DFT results

## Sc4ZrAg in P4/mmm
r2SCAN results
unit-cell volume (6 atoms): 138.4 Å³

## GdMn2Si2 in I4/mmm
r2SCAN results
unit cell volume (Z = 2): 160.4 Å³